rock salt MgSe, uniaxial strain ε = +3% along [110] by DFT (PBEsol) => mean electron effective mass 0.29 electron masses
monoclinic Cs6ZnSnS6 (space group No. 8), (100) in-plane biaxial strain of -2.4% by DFT (PBEsol) => mean electron effective mass 0.43 electron masses